DFT results

* perovskite YTiO3 (Pnma), (100) surface: PET-MAD, on structures that it relaxed and DFT didn't (remark: on (100), next to Ti and Y) MLIP energy of adjacent coadsorbed H2 fragments (MLIP-relaxed structures) -1.78 eV